DFT results

We ran r2SCAN + SOC on hole carriers in Bi3InO7 (C2221, No. 20) (remark: The undoped crystal's own electrons and holes change the coefficient by 10 μV/K or more up to 10¹⁹ per cm³ at 300 K, up to 10²⁰ at 600 K and up to 10²¹ at 900 K, and the second set's often at heavier doping and lower temperature too. Those values, of which some even have their sign reversed, hang on the gap, and on giving electrons and holes the same relaxation time. r2SCAN usually makes a gap too narrow. HSE06 gives these bands a gap of 0.39 eV) and found that its thermopower at 300 K for a doping level of 1e+18 cm⁻³ is -90 uV/K, its thermopower at 300 K for a doping level of 1e+19 cm⁻³ is 346 uV/K, its thermopower at 300 K for a doping level of 1e+20 cm⁻³ is 354 uV/K and its thermopower at 300 K for a doping level of 1e+21 cm⁻³ is 165 uV/K. When SrLu2O4 (Cmcm) is calculated with an optimally tuned hybrid (PBE-based), the optimally tuned αSR is 28.5 % and the ⟨r²⟩ − ⟨r⟩² of the Wannier function used for tuning is 1.26 Å². We ran r²SCAN on HfV2Al4 (I4/mmm, No. 139) and found that its N(EF) with SOC is 0.23 per eV per atom and its atomisation energy per atom including spin-orbit effects is 4.66 eV atom⁻¹. We ran HSE06 on Li2Ca4Si4O13 (P-1, No. 2) and found that its calculated Eg^dir is 6.30 eV and its calculated band gap in the presence of spin-orbit coupling is 6.28 eV. When D03 Mn3Ga (Fm-3m, No. 225) is calculated with LDA (remark: not the ground state; doubtful), the magnetization M is 0.0 μ_B/atom. As measured, Mn3Ga (cubic D0_3, Fm-3m) has a saturation moment per atom of 0.133 μB (film, 300 K, on V-buffered MgO, possible atomic disorder). When Pt8Te (I4/mmm, No. 139) is calculated with PET-OMat-S (machine-learned potential), the formation energy per atom is 0.0 eV atom⁻¹. We ran PET-MAD-S 1.6 (machine-learned potential) on a (110)-oriented Ba8Ca surface (I4/mmm, No. 139) (slab thickness = 9.0 Å) and found that its surface energy is 0.3 J m⁻². When LaAuS2 (Pc) is calculated with HSE06, the calculated Eg^dir is 2.80 eV, the calculated band gap in the presence of spin-orbit coupling is 2.46 eV and the calculated direct gap Eg,dir with spin-orbit coupling included is 2.64 eV. We ran r2SCAN+rVV10 on C6H11Cl13N2Zn6 (C2, No. 5) and found that its formation energy per atom is -0.8 eV atom⁻¹. When Ca3Ag2Zn9 (Immm) is calculated with r²SCAN, the average volume of calcium atoms by Bader partitioning is 14.0 Å^3, the average volume of silver atoms by Bader partitioning is 22.2 Å^3 and the average volume of zinc atoms by Bader partitioning is 19.2 Å^3. We ran r2SCAN + SOC on electrons in SrLaMgNbO6 (I-4) and found that its thermopower at 600 K for a doping level of 1e+18 cm⁻³ is -774 uV/K, its thermopower at 600 K for a doping level of 1e+19 cm⁻³ is -576 uV/K, its thermopower at 600 K for a doping level of 1e+20 cm⁻³ is -379 uV/K and its thermopower at 600 K for a doping level of 1e+21 cm⁻³ is -189 uV/K. When Ti5Mo (P-1, No. 2) is calculated with r²SCAN, the ρλ figure of merit along the worst transport axis is 19.9 ×10⁻¹⁶ Ω m².